Computed values

Within r2SCAN+DMFT at 600 K with no U on the anions, TiNbO4 (space group Pc) (double counting: following, bands: r2scan, kelvin: 600, wavelength: 633) is found to have a DMFT-calculated reflectivity R at λ = 633 nm of 15 %, a DMFT absorption coefficient at 633 nm of 8.2 per μm, a threshold energy hν for an absorption coefficient of 5 per μm (insulator, DMFT) of 0.8 eV and a DMFT solar absorptance of an insulating film 200 nm thick of 66 %.